Simulation summary

Within a learned potential, on a structure that the potential relaxed and DFT didn't, ScNi8La7O32 in No. 1 is found to have a volume after relaxation with a machine-learning interatomic potential instead of DFT of 12.36 Å^3/atom, an energy of formation ΔE_f from a machine-learned interatomic potential at the geometry optimized with that potential rather than DFT of -1.881 eV per atom and a ΔE_MLIP vs. competing phases (MLIP-relaxed, not DFT-relaxed) of 221 meV atom⁻¹.
Within a learned potential, on a structure that the potential relaxed and DFT didn't, Y5AgGa4 in P4/m is found to have a volume after relaxation with a machine-learning interatomic potential instead of DFT of 23.50 Å^3/atom, an energy of formation ΔE_f from a machine-learned interatomic potential at the geometry optimized with that potential rather than DFT of -0.587 eV per atom and a ΔE_MLIP vs. competing phases (MLIP-relaxed, not DFT-relaxed) of 56 meV atom⁻¹.